SrCaGe (space group P-62m, No. 189) / r²SCAN / unit-cell volume (Z = 3) 275.7 Å³
Na2TiO3 (space group Cmc21, No. 36) / r²SCAN / unit cell volume (Z = 4) 345.6 Å³ / volume per atom 14.40 Å³
EuYb2SbBr3 (space group P4/mmm, No. 123) / r²SCAN+rVV10 / unit cell volume (Z = 1) 225.3 Å³
BaAgSnSb (space group Cmcm) / MACE-MPA-0 (machine-learned potential) / cell volume (16 atoms) 493.8 Å³
MoPtS4 (space group P-6m2) / PBE+D3(BJ) / unit-cell volume 107.7 Å³ / number of atoms in the cell 6
TaReTe4 (space group Pmmn, No. 59) / LDA / volume of the conventional unit cell (Z = 2) 290.3 Å³ / volume per atom 24.19 Å³
NbNiGe (space group P4/nmm, No. 129) / MACE-MPA-0 (machine-learned potential) / cell volume V (6 atoms) 87.90 Å³ / volume per atom 14.65 Å³
Co10CuPd (space group P-6m2, No. 187) / EAM (force field) / volume of the unit cell 139.0 Å³ / number of formula units Z 1 / volume per atom 11.58 Å³
Sc2MnOs2Sn (space group P-3m1, No. 164) / r²SCAN+rVV10 / unit cell volume (6 atoms) 100.2 Å³
Au7Ag (space group Fm-3m, No. 225) / EAM (force field) / cell volume 540.3 Å³ / number of atoms in the cell 32
Sr4PbS5 (space group I4/m, No. 87) / PET-MAD-S 1.6 (machine-learned potential) / volume of the conventional unit cell 549.0 Å³ / number of atoms in the cell 20
Pt4Ni3PdSi8 (space group Pm, No. 6) / RPBE / unit cell volume (Z = 1) 231.5 Å³ / volume per atom 14.47 Å³